Calculated properties

BiFeSbO6 [P-3, trigonal] by r²SCAN+U -> bulk over shear modulus 2.10, longitudinal sound speed 5.99 km/s, transverse sound speed 3.23 km/s, mean sound speed 3.61 km/s, Debye temperature 463 K, minimum lattice thermal conductivity 1.3 W/(m K)
Sr3Hf2O7 [Ccce] by DFT (r2SCAN) -> net moment 0.00 μB/atom
ZrPt9Al2 [P4/mmm] by DFT (r2SCAN) -> colour CIELAB (L*) 82, colour CIELAB (a*) -1, colour CIELAB (b*) -3, colour CIELAB (C*) 3
La-Y-Pt-Au compound LaYPtAu [Amm2, orthorhombic] by DFT (r2SCAN) -> electrons per atom (filled shells, Pt 5d) 9.0, band centre from the Fermi level (filled shells, Pt 5d) -3.24 eV, electrons per atom (filled shells, Au 5d) 9.5, band centre from the Fermi level (filled shells, Au 5d) -5.36 eV